[HSE] Tm(SeO3)F [P2_1/c, No. 14] (remark: 4f levels left out): calculated E_gap = 5.86 eV